First-principles data

Formula  Symmetry  Theory  Volume per atom [A^3/atom]
tetragonal AuCa2LiN2  P42/mnm, no. 136  DFT (r2SCAN)  16.1
trigonal Ni2Ru5Si4  P3m1, no. 156  DFT (PBEsol)  12.9